First-principles data

| Crystal | Symmetry | Method | Result |
|---|---|---|---|
| BaPbS2 | R-3m | DFT (PBEsol) | volume of the unit cell (hexagonal axes, 12 atoms) 343.9 Å³ |
| Mg4Ag4BiSb3 | I4mm | DFT (PBEsol) | unit cell volume 529.1 Å³; number of atoms in the cell 24 |
| V5Pd9P7 | Amm2 | DFT (PBE) | unit cell volume (Z = 2) 596.4 Å³ |
| Ba3Pt2Zn2As4 | C2/m | DFT (r2SCAN) | volume of the unit cell 537.7 Å³; number of formula units Z 2; volume per atom 24.44 Å³ |
| IrGe | Pnma | DFT (r2SCAN) | cell volume 125.4 Å³; number of atoms in the cell 8 |
| UPt2Si2 | I4/mmm | DFT (LDA) | cell volume (Z = 2) 162.4 Å³ |
| BaZr4Tc3Sb | P4/nmm | DFT (r2SCAN) | unit cell volume (18 atoms) 416.9 Å³ |
| RuIr2NiAl4 | P4mm | DFT (r2SCAN) | unit cell volume 103.7 Å³; number of formula units Z 1; volume per atom 12.96 Å³ |
| TaAlB4 | P6/mmm | DFT (PBEsol) | cell volume (6 atoms) 52.64 Å³ |
| Pb3C2Ge | P3m1 | PET-OMat-S (machine-learned potential) | unit cell volume 140.9 Å³; number of atoms in the cell 6 |
| Sc2YAlO6 | R3 | MACE-MPA-0+D3(BJ) (machine-learned potential) | unit cell volume (hexagonal axes, Z = 3) 339.0 Å³ |
| SrMgZnGa2 | I-4m2 | PET-OMat-S (machine-learned potential) | volume of the unit cell (Z = 2) 225.6 Å³ |
| Sc2SnN | R-3m | r2SCAN+D3(BJ) | cell volume (hexagonal axes) 200.6 Å³; number of atoms in the cell 12 |
| LiNiFeF5 | C2/c | r2SCAN+U | conventional cell volume 414.1 Å³; number of formula units Z 4; volume per atom 12.94 Å³ |
| Zn2STe | I-42d | r2SCAN+SOC | cell volume 379.2 Å³; number of formula units Z 4 |
| SrNiAgGa | R3m | MACE-MPA-0 (machine-learned potential) | cell volume (hexagonal axes) 270.3 Å³; number of formula units Z 3; volume per atom 22.52 Å³ |
| Ba2Cu2CoO2Se2 | I4/mmm | SevenNet-l3i5 (machine-learned potential) | cell volume 338.0 Å³; number of formula units Z 2 |
| CaBiS2F | P4/nmm | r2SCAN+rVV10 | unit cell volume (10 atoms) 212.2 Å³; volume per atom 21.22 Å³ |
| GaAl2PAs2 | I-4m2 | r2SCAN+D3(BJ) | volume of the unit cell 261.9 Å³; number of formula units Z 2 |
| BaAs3 | C2/m | PET-OMAD-S (machine-learned potential) | volume of the unit cell 429.6 Å³; number of atoms in the cell 16 |
| Ba2CdTaO6 | Fm-3m | r2SCAN+rVV10 | volume of the conventional unit cell (Z = 4) 581.2 Å³ |
| MgCrO4·5H2O | P-1 | r2SCAN+rVV10 | volume of the unit cell 368.8 Å³; number of formula units Z 2 |
| PbCd7Cl12F6 | P312 | HSE06+D3 | volume of the conventional unit cell (26 atoms) 554.6 Å³ |
| Sc4FeGa | C2/c | DFT (PBEsol) | volume of the conventional unit cell (Z = 4) 474.5 Å³ |
| Nb3TiO8 | P2/m | MACE-MPA-0 (machine-learned potential) | cell volume (Z = 1) 142.6 Å³; volume per atom 11.88 Å³ |
| magnesium dibromide | P-3m1 | vdW-DF-cx | unit cell volume (Z = 1) 80.64 Å³ |
| SrCuGe | P63/mmc | PET-MAD-S 1.6 (machine-learned potential) | cell volume (Z = 2) 139.6 Å³; volume per atom 23.26 Å³ |
| In4PAs3 | Amm2 | DFT (LDA) | cell volume 431.1 Å³; number of formula units Z 2 |
| ScFe2Ir5 | I4/mmm | DFT (r2SCAN) | unit cell volume (16 atoms) 226.9 Å³; volume per atom 14.18 Å³ |
| Mg5Ag | P4/mmm | DFT (r2SCAN) | cell volume V (Z = 1) 126.1 Å³ |
| PbSiCSn | R3m | PET-OMat-S (machine-learned potential) | conventional cell volume (hexagonal axes) 270.9 Å³; number of formula units Z 3 |
| silver gallium ditelluride | Ama2 | DFT (PBEsol) | unit cell volume 961.1 Å³; number of formula units Z 8; volume per atom 30.03 Å³ |